SevenNet-l3i5 (machine-learned potential) predicts that Ca3Cu2O4Cl2 in I4/mmm has a cell volume V of 327.3 Å³ and a number of formula units Z of 2.

PET-MAD-S 1.6 (machine-learned potential) gives InB2Sb3 in Imm2 a cell volume (Z = 2) of 269.5 Å³.

PBEsol predicts that CV2 in P-3m1 has a cell volume (3 atoms) of 31.72 Å³.

r²SCAN+D3(BJ)-ATM predicts that In3AlAsSb3 in Pm has a cell volume V of 252.4 Å³ and a number of formula units Z of 1.

r2SCAN gives Rh4LiGaGe2 in P4/mmm a unit cell volume of 105.8 Å³, a number of atoms in the cell of 8 and a volume per atom of 13.23 Å³.

r2SCAN gives Sr2CuCoO4 in P4_2/mcm a volume of the unit cell of 219.0 Å³ and a number of atoms in the cell of 16.

PBEsol gives CrCo3 in Pm-3m a volume of the conventional unit cell of 40.36 Å³ and a number of atoms in the cell of 4.

r²SCAN+U gives α-AgNpO2(SeO3) a unit cell volume of 477.4 Å³ and a number of formula units Z of 4.

GFN1-xTB (tight binding) gives GaAlP2 in P-4m2 a unit cell volume of 87.69 Å³, a number of formula units Z of 1 and a volume per atom of 21.92 Å³.

PBEsol predicts that KLaZr2O6 in I-42m has a unit cell volume (20 atoms) of 272.2 Å³ and a volume per atom of 13.61 Å³.

HSE06 predicts that Li7CuAl8O16 in R-3m has a unit cell volume (hexagonal axes) of 785.3 Å³ and a number of formula units Z of 3.

PBEsol gives HgAl8 in I4/mmm a unit-cell volume (18 atoms) of 304.2 Å³.

r2SCAN predicts that CuAl(SO4)2 in C2/m has a unit cell volume (Z = 2) of 300.0 Å³ and a volume per atom of 12.50 Å³.

r²SCAN+U predicts that Na3Mn2SbO6 in C2/m has a unit cell volume (Z = 2) of 281.3 Å³.

PBEsol predicts that SrAl2B2O7 in R32 has a unit cell volume (hexagonal axes) of 503.1 Å³, a number of atoms in the cell of 36 and a volume per atom of 13.98 Å³.

PBEsol gives ScCuTe2 in P-42_1m a unit-cell volume of 190.8 Å³ and a number of atoms in the cell of 8.

rVV10 gives CaSrSTe in R3m a unit cell volume (hexagonal axes) of 361.8 Å³, a number of atoms in the cell of 12 and a volume per atom of 30.15 Å³.

HISS gives Ti8PbSi3N4 in R-3m a conventional cell volume (hexagonal axes, 48 atoms) of 615.3 Å³ and a volume per atom of 12.82 Å³.

PBEsol gives Au2S in Pn-3m a unit cell volume of 143.5 Å³, a number of formula units Z of 2 and a volume per atom of 23.92 Å³.

PET-OMat-S (machine-learned potential) predicts that Pt5Li4 in I4/mmm has a unit-cell volume of 265.3 Å³, a number of formula units Z of 2 and a volume per atom of 14.74 Å³.

PET-OMat-S (machine-learned potential) gives SmOCl in P4/nmm a cell volume of 109.0 Å³ and a number of formula units Z of 2.

r2SCAN predicts that VIrSi in Pnma has a volume of the unit cell (12 atoms) of 168.5 Å³ and a volume per atom of 14.04 Å³.

PET-OMAD-S+D3(BJ) (machine-learned potential) gives HfW2O8 in P-3m1 a unit cell volume of 172.3 Å³ and a number of formula units Z of 1.

PBEsol gives Mg2SiO4 in P-3m1 a unit cell volume of 146.7 Å³, a number of formula units Z of 2 and a volume per atom of 10.48 Å³.

MACE-MPA-0 (machine-learned potential) predicts that SiGe in Fmmm has a cell volume of 278.2 Å³ and a number of formula units Z of 8.

MEAM (force field) gives Pt7Ni in Fm-3m a cell volume V of 466.5 Å³, a number of atoms in the cell of 32 and a volume per atom of 14.58 Å³.

r2SCAN predicts that TiReSi4 in Cmmm has a unit cell volume of 159.4 Å³ and a number of formula units Z of 2.

r2SCAN predicts that GaCr3S6 in Imm2 has a unit cell volume (Z = 8) of 1486 Å³ and a volume per atom of 18.57 Å³.

r2SCAN gives NaCuCdS2 in P3m1 a unit cell volume of 100.1 Å³, a number of atoms in the cell of 5 and a volume per atom of 20.02 Å³.

r²SCAN+rVV10 predicts that rock-salt LuTe in Fm-3m has a unit cell volume (Z = 4) of 215.0 Å³ and a volume per atom of 26.87 Å³.

r2SCAN gives Cu2BeAl in Fm-3m a cell volume V (Z = 4) of 181.0 Å³.

r2SCAN predicts that In3Al4As4Bi3 in R3m has a cell volume (hexagonal axes) of 1222 Å³, a number of formula units Z of 3 and a volume per atom of 29.09 Å³.